Q: What does ensemble Monte Carlo (on r2SCAN's valleys corrected by HSE06) give for monoclinic CuZnGaSe3 [Cm]?
A: The electron drift velocity reduction from E_peak to 2E_peak is 24 %, the peak drift velocity vp of electrons is 1.76 10⁷ cm/s, the field required for 90% of maximum electron velocity is 11 kV/cm, the MC-simulated electron mobility μn along the applied field is 1900 cm2/V·s, the electric field at peak electron drift velocity is 15 kV/cm and the average electron energy at 100 kV/cm is 0.918 eV.